First-principles data

[r²SCAN] RbNaCN2 (P2/c): ⟨q_Bader⟩(Rb) = 0.84 e, ⟨q_Bader⟩(Na) = 0.87 e, ⟨q_Bader⟩(C) = 1.54 e, ⟨q_Bader⟩(N) = -1.62 e